Computed values

vdW-DF3-opt2 predicts that C40 vanadium disilicide has a magnetic moment per formula unit of 0.00 μB.

r²SCAN predicts that Ti3Os2 (P4/mmm) has a magnetic moment per formula unit of 0.18 μB.

GGA-PBEsol gives YScZn (P4/nmm) (remark: the magnetic order is undecided) a magnetic moment per formula unit of 0.50 μB.

r²SCAN predicts that CsNpTaO6 (Imma) has a magnetic moment per formula unit of 0.00 μB.